tetragonal Y₃Si₆N₁₁ in P4bm, mobile holes (h⁺); r2SCAN+SOC; Seebeck coefficient at 900 K (doping 1e+18 per cm³): 700 μV/K; Seebeck coefficient at 900 K (doping 1e+19 per cm³): 502 μV/K; Seebeck coefficient at 900 K (doping 1e+20 per cm³): 305 μV/K; Seebeck coefficient at 900 K (doping 1e+21 per cm³): 114 μV/K
rhombohedral GaSiTe in R3̄m, conduction electrons; HSE06+SOC; Seebeck coefficient at 900 K (doping 1e+18 per cm³): -642 μV/K; Seebeck coefficient at 900 K (doping 1e+19 per cm³): -453 μV/K; Seebeck coefficient at 900 K (doping 1e+20 per cm³): -264 μV/K; Seebeck coefficient at 900 K (doping 1e+21 per cm³): -121 μV/K
triclinic Ge₄Se₃S in P1̄, mobile holes (h⁺); r2SCAN+SOC (remark: The undoped crystal's own electrons and holes change the coefficient by 10 μV/K or more up to 10¹⁸ per cm³ at 900 K, and the second set's often at heavier doping and lower temperature too. Those values hang on the gap, and on giving electrons and holes the same relaxation time. r2SCAN usually makes a gap too narrow. HSE06 gives these bands a gap of 1.43 eV); Seebeck coefficient at 900 K (doping 1e+18 per cm³): 616 μV/K; Seebeck coefficient at 900 K (doping 1e+19 per cm³): 508 μV/K; Seebeck coefficient at 900 K (doping 1e+20 per cm³): 314 μV/K; Seebeck coefficient at 900 K (doping 1e+21 per cm³): 138 μV/K
trigonal CaBe₂As₂ in P3̄m1, mobile holes (h⁺); r2SCAN+SOC (remark: The undoped crystal's own electrons and holes change the coefficient by 10 μV/K or more up to 10¹⁸ per cm³ at 900 K, and the second set's often at heavier doping and lower temperature too. Those values hang on the gap, and on giving electrons and holes the same relaxation time. r2SCAN usually makes a gap too narrow. HSE06 gives these bands a gap of 1.14 eV); Seebeck coefficient at 900 K (doping 1e+18 per cm³): 372 μV/K; Seebeck coefficient at 900 K (doping 1e+19 per cm³): 346 μV/K; Seebeck coefficient at 900 K (doping 1e+20 per cm³): 181 μV/K
monoclinic Be₂Ge₂AsP₃ in C2, conduction electrons; HSE06+SOC; Seebeck coefficient at 900 K (doping 1e+18 per cm³): -621 μV/K; Seebeck coefficient at 900 K (doping 1e+19 per cm³): -424 μV/K; Seebeck coefficient at 900 K (doping 1e+20 per cm³): -240 μV/K; Seebeck coefficient at 900 K (doping 1e+21 per cm³): -110 μV/K
tetragonal LaBiOS₂, conduction electrons; r2SCAN+SOC (remark: The undoped crystal's own electrons and holes change the coefficient by 10 μV/K or more up to 10¹⁸ per cm³ at 600 K and up to 10¹⁹ at 900 K, and the second set's often at heavier doping and lower temperature too. Those values hang on the gap, and on giving electrons and holes the same relaxation time. r2SCAN usually makes a gap too narrow. HSE06 gives these bands a gap of 0.68 eV); Seebeck coefficient at 900 K (doping 1e+18 per cm³): -152 μV/K; Seebeck coefficient at 900 K (doping 1e+19 per cm³): -269 μV/K; Seebeck coefficient at 900 K (doping 1e+20 per cm³): -179 μV/K; Seebeck coefficient at 900 K (doping 1e+21 per cm³): -61 μV/K
monoclinic Ca₃Ge₂P₄ in P2₁/c, conduction electrons; r2SCAN+SOC (remark: The undoped crystal's own electrons and holes change the coefficient by 10 μV/K or more up to 10¹⁸ per cm³ at 900 K, and the second set's often at heavier doping and lower temperature too. Those values hang on the gap, and on giving electrons and holes the same relaxation time. r2SCAN usually makes a gap too narrow. HSE06 gives these bands a gap of 1.37 eV); Seebeck coefficient at 900 K (doping 1e+18 per cm³): -614 μV/K; Seebeck coefficient at 900 K (doping 1e+19 per cm³): -470 μV/K; Seebeck coefficient at 900 K (doping 1e+20 per cm³): -275 μV/K; Seebeck coefficient at 900 K (doping 1e+21 per cm³): -94 μV/K
rhombohedral SiAsSe₃ in R3̄, conduction electrons; HSE06+SOC; Seebeck coefficient at 900 K (doping 1e+18 per cm³): -716 μV/K; Seebeck coefficient at 900 K (doping 1e+19 per cm³): -518 μV/K; Seebeck coefficient at 900 K (doping 1e+20 per cm³): -321 μV/K; Seebeck coefficient at 900 K (doping 1e+21 per cm³): -138 μV/K
CaB4O6F2 in P-1, electrons; HSE06+SOC; Seebeck coefficient at 900 K (doping 1e+18 per cm³): -584 μV/K; Seebeck coefficient at 900 K (doping 1e+19 per cm³): -387 μV/K; Seebeck coefficient at 900 K (doping 1e+20 per cm³): -198 μV/K; Seebeck coefficient at 900 K (doping 1e+21 per cm³): -58 μV/K
monoclinic CaMoO₄ in C2/m, mobile holes (h⁺); r2SCAN+SOC (remark: The holes are so heavy that they may hop rather than move in bands, which the calculation assumes); Seebeck coefficient at 900 K (doping 1e+18 per cm³): 879 μV/K; Seebeck coefficient at 900 K (doping 1e+19 per cm³): 681 μV/K; Seebeck coefficient at 900 K (doping 1e+20 per cm³): 483 μV/K; Seebeck coefficient at 900 K (doping 1e+21 per cm³): 285 μV/K
beta-InSe in P63/mmc, electrons; r2SCAN+SOC; Seebeck coefficient at 900 K (doping 1e+18 per cm³): -375 μV/K; Seebeck coefficient at 900 K (doping 1e+19 per cm³): -194 μV/K
tetragonal Cu₂GaAlTe₄ in I4̄2m, conduction electrons; HSE06+SOC; Seebeck coefficient at 900 K (doping 1e+18 per cm³): -507 μV/K; Seebeck coefficient at 900 K (doping 1e+19 per cm³): -332 μV/K; Seebeck coefficient at 900 K (doping 1e+20 per cm³): -159 μV/K
orthorhombic LaScO3 in Pnma, electrons; HSE06+SOC; Seebeck coefficient at 900 K (doping 1e+18 per cm³): -723 μV/K; Seebeck coefficient at 900 K (doping 1e+19 per cm³): -525 μV/K; Seebeck coefficient at 900 K (doping 1e+20 per cm³): -331 μV/K; Seebeck coefficient at 900 K (doping 1e+21 per cm³): -162 μV/K
orthorhombic Zn₂NF in Pna2₁, mobile holes (h⁺); r2SCAN+SOC; Seebeck coefficient at 900 K (doping 1e+18 per cm³): 820 μV/K; Seebeck coefficient at 900 K (doping 1e+19 per cm³): 621 μV/K; Seebeck coefficient at 900 K (doping 1e+20 per cm³): 423 μV/K; Seebeck coefficient at 900 K (doping 1e+21 per cm³): 223 μV/K
pyrochlore Sc₂Ge₂O₇, mobile holes (h⁺); r2SCAN+SOC; Seebeck coefficient at 900 K (doping 1e+18 per cm³): 857 μV/K; Seebeck coefficient at 900 K (doping 1e+19 per cm³): 659 μV/K; Seebeck coefficient at 900 K (doping 1e+20 per cm³): 461 μV/K; Seebeck coefficient at 900 K (doping 1e+21 per cm³): 262 μV/K
orthorhombic AgBi₂InS₅ in Cmc2₁, conduction electrons; HSE06+SOC; Seebeck coefficient at 900 K (doping 1e+18 per cm³): -648 μV/K; Seebeck coefficient at 900 K (doping 1e+19 per cm³): -450 μV/K; Seebeck coefficient at 900 K (doping 1e+20 per cm³): -259 μV/K; Seebeck coefficient at 900 K (doping 1e+21 per cm³): -101 μV/K